Simulation summary

SrAl4O7 (C2/c) was studied in DFT (r2SCAN), where its vibrational contribution to the entropy at 50 K equals 10 J/(mol K), its vibrational contribution to the entropy at 100 K equals 41 J/(mol K), its vibrational contribution to the entropy at 200 K equals 116 J/(mol K), its vibrational contribution to the entropy at 298 K equals 187 J/(mol K), its vibrational contribution to the entropy at 600 K equals 352 J/(mol K) and its vibrational contribution to the entropy at 1000 K equals 493 J/(mol K).